We ran LAK on GeCu₃ (space group No. 194) and found that its volume of the unit cell is 104.4 Å³, its number of atoms in the cell is 8 and its volume per atom is 13.05 Å³.
We ran DFT-r2SCAN on Y₂NiSi₃Se (space group No. 63) and found that its unit cell volume is 521.6 Å³, its number of formula units Z is 4 and its volume per atom is 18.63 Å³.